Calculated properties

Ni2CoPdTe6 (space group R3) by r2SCAN meta-GGA → states at Fermi level with spin-orbit coupling 0.54 per eV per atom
Hf3Co8Au (space group P3m1) by r2SCAN meta-GGA → states at Fermi level with spin-orbit coupling 0.98 per eV per atom
Pd3Cu6Au (space group P21/m) by r2SCAN meta-GGA → states at Fermi level with spin-orbit coupling 0.30 per eV per atom
metacinnabar (mercury sulfide) by r²SCAN+rVV10 → states at Fermi level with spin-orbit coupling 0.00 per eV per atom
Sr2PtGa3 (space group P63/mmc) by r2SCAN meta-GGA → states at Fermi level with spin-orbit coupling 0.30 per eV per atom
PdPt4Zn5 (space group P4/mmm) by r2SCAN meta-GGA → states at Fermi level with spin-orbit coupling 0.20 per eV per atom
ordered LaSbTe0.5S0.5 (space group P4mm) by r²SCAN+rVV10 → states at Fermi level with spin-orbit coupling 0.09 per eV per atom
ZnSn2Bi (space group R3m) by r²SCAN+rVV10 → states at Fermi level with spin-orbit coupling 0.37 per eV per atom